First-principles data

Cu8Sb (I4/mmm, #139)
functional: PBEsol
cell volume (18 atoms): 225.3 Å³

V5Pd2 (I4/mmm, #139)
functional: r2SCAN
unit cell volume (Z = 2): 192.9 Å³

FeSi (Pm-3m)
functional: r2SCAN
unit cell volume: 20.28 Å³
number of formula units Z: 1

RbPdF6 (R-3m, #166)
functional: r²SCAN+rVV10
conventional cell volume (hexagonal axes): 363.7 Å³
number of formula units Z: 3

NbWC2 (R-3m, #166)
functional: PBEsol
cell volume (hexagonal axes, 12 atoms): 127.3 Å³
volume per atom: 10.60 Å³

NaAgCaBr4 (Imma, #74)
functional: r²SCAN+rVV10
cell volume: 836.1 Å³
number of atoms in the cell: 28

Sr3PbBr6Cl2 (C2/m)
functional: r²SCAN+rVV10
conventional cell volume: 847.2 Å³
number of formula units Z: 2
volume per atom: 35.30 Å³

yttrium fluoroselenide (YSeF) (P6_3/mmc, #194)
functional: r2SCAN
volume of the unit cell: 256.9 Å³
number of atoms in the cell: 12

Sr2ScRuO6 (C2/m, #12)
functional: r2SCAN
volume of the unit cell (Z = 2): 255.0 Å³

Fe3AlH (Pm-3m, #221)
functional: r2SCAN
conventional cell volume: 50.75 Å³
number of atoms in the cell: 5
volume per atom: 10.15 Å³

Bi4O4TeSe (Cmmm, #65)
functional: r2SCAN
unit-cell volume (Z = 2): 391.5 Å³

YAl2GaO6 (R3)
functional: SevenNet-l3i5 (machine-learned potential)
cell volume (hexagonal axes, 30 atoms): 311.5 Å³

NiV2 (Fm-3m, #225)
functional: PET-OMat-S (machine-learned potential)
conventional cell volume (Z = 4): 174.2 Å³

HgTlSi7As (R3m, #160)
functional: r²SCAN+rVV10
cell volume (hexagonal axes): 2806 Å³
number of formula units Z: 12
volume per atom: 23.38 Å³

Mg3RuO6 (R-3, #148)
functional: r2SCAN
conventional cell volume (hexagonal axes, 60 atoms): 640.8 Å³
volume per atom: 10.68 Å³

SrCu2Ga2 (I4/mmm, #139)
functional: r2SCAN
unit cell volume (10 atoms): 189.8 Å³

ScAlSi2O7 (C2, #5)
functional: rigid-ion Morse (force field)
unit cell volume: 235.8 Å³
number of formula units Z: 2
volume per atom: 10.72 Å³

GaTeBr (Pnnm, #58)
functional: r²SCAN+rVV10
volume of the unit cell: 370.0 Å³
number of atoms in the cell: 12

BiSb3Se2Te4 (Pm, #6)
functional: r²SCAN+D3(BJ)
unit-cell volume (10 atoms): 314.8 Å³
volume per atom: 31.48 Å³

VTaNbIr (F-43m, #216)
functional: optB88-vdW
unit-cell volume (Z = 4): 252.7 Å³

ZrSiC2 (P6_3mc, #186)
functional: SCAN
unit-cell volume: 106.7 Å³
number of atoms in the cell: 8

Hg3SSe2 (C2/c, #15)
functional: HSE06
conventional cell volume (Z = 4): 728.4 Å³
volume per atom: 30.35 Å³

PdAuCuZn (Pmmm)
functional: rMS-RPBEl
conventional cell volume (Z = 1): 56.74 Å³
volume per atom: 14.19 Å³

SnPdSe4 (P2/m, #10)
functional: rev-vdW-DF2
unit-cell volume (6 atoms): 135.1 Å³